DFT results

Compound	Space group	Case	Method	Remark	Result
CdSbCl	P21/m	-	rVV10	-	bulk modulus B 20 GPa
amorphous 56.5SiO2-30.5SrO-13Al2O3 (mol%)	-	-	r²SCAN+rVV10	a learned potential made the glass	average Al Born effective charge Z* 2.65 e; average O Born effective charge Z* -1.74 e; average Si Born effective charge Z* 3.06 e; average Sr Born effective charge Z* 2.43 e
stannite CdCu2SiTe4(102) slab	-	-	r2SCAN	-	surface formation energy 0.38 J/m^2
Pt3Ru3Ta2	Pmmm	-	r2SCAN	-	R(450 nm) 61 %; R(550 nm) 61 %; R(633 nm) 59 %; R(650 nm) 59 %
Pd2ZrSi	Cmcm	-	r2SCAN	-	ρλ product along the least favorable axis 18.4 ×10⁻¹⁶ Ω m²
trigonal Ti2O(0001)/zinc-blende AlSb(111)A junction, fit 2	-	-	r²SCAN+rVV10	this method failed a lab check: work of separation	ideal work of separation 2.65 J/m^2
C13H13CuN3O3	P2_1	-	r²SCAN+rVV10	-	calculated smallest valence-to-conduction band separation at the same k-point 1.38 eV
In3Au3Sr	Pmmn	-	Eliashberg theory (on r²SCAN's linear response, with PBEsol's spin-orbit correction)	-	Sommerfeld constant from r2SCAN with any spin-orbit coupling correction included 8.11 mJ/(mol K²); superconducting transition temperature from anisotropic Eliashberg theory in r2SCAN, including any correction for spin-orbit coupling 0.3 K; EPC constant λ 0.44; r2SCAN superconducting transition temperature from isotropic Eliashberg theory including any spin-orbit correction 0.3 K; London magnetic penetration depth of the defect-free crystal (r2SCAN plus any SOC correction) 54 nm; clean-limit coherence length (r2SCAN, with any SOC correction) 2458 nm
IrPtCu2Al4	P3m1	-	PET-OMat-S (machine-learned potential)	-	V/N 14.9 A^3/atom
Cu4Ni2Sr	I4/mmm	-	r2SCAN	-	elastic stiffness C11 156 GPa; elastic stiffness C12 113 GPa; elastic stiffness C13 69.5 GPa; elastic stiffness C33 204 GPa; elastic stiffness C44 42.7 GPa; elastic stiffness C66 54.2 GPa
EuB3H12	Fm-3c	-	r2SCAN	-	5d-projected electron count per Eu site in the occupied bands 1.6; VBM-referenced center of mass of the occupied Eu 5d partial DOS -2.66 eV; 4f-projected electron count per Eu site in the occupied bands 6.2; VBM-referenced center of mass of the occupied Eu 4f partial DOS -1.01 eV; 2p-projected electron count per B site in the occupied bands 2.6; VBM-referenced center of mass of the occupied B 2p partial DOS -1.49 eV
pyrochlore Ti2Lu2O7	-	+1% uniaxial deformation along [001]	r2SCAN	-	calculated smallest valence-to-conduction band gap at the same k-point 3.089 eV
beta-Si3N4	P63/m	Ti on Si's site	r²SCAN with HSE06 band edges	-	acceptor level (0/-) above E_v 3.90 eV; acceptor level (0/-) below E_c 1.87 eV; double acceptor level (-/2-) above E_v 5.44 eV; double acceptor level (-/2-) below E_c 0.33 eV
RhRu2Ni2	C2/m	99Ru Mössbauer spectrum	r2SCAN	-	mean IS (vs. metallic Ru) 0.00 mm/s
Na2S2O7	P-1	p-type carriers	r²SCAN with spin–orbit coupling	The holes are so heavy that they may hop rather than move in bands, which the calculation assumes	peak relaxation-time-normalized power factor at 300 K 4.6 ×10¹⁰ W/(m K² s); peak relaxation-time-normalized power factor at 600 K 4.4 ×10¹⁰ W/(m K² s); peak relaxation-time-normalized power factor at 900 K 3.9 ×10¹⁰ W/(m K² s)
SnFe3	I4/mmm	-	r2SCAN	-	Fermi-level DOS projected onto Fe 3d orbitals (per eV per Fe atom) 0.61; Fermi-level DOS projected onto Sn 5s orbitals (per eV per Sn atom) 0.040; Fermi-level DOS projected onto Sn 5p orbitals (per eV per Sn atom) 0.24